- Ta3Mo (Pmma, no. 51): DFT (r2SCAN) bulk modulus B 219 GPa
- scheelite-type YVO4, vanadium monovacancy, in the growth that favours it most: r²SCAN with HSE06 band edges E_form at the VBM (q = -3) 14.15 eV, E_form at the VBM (q = -4) 17.56 eV, E_form at the VBM (q = -5) 20.44 eV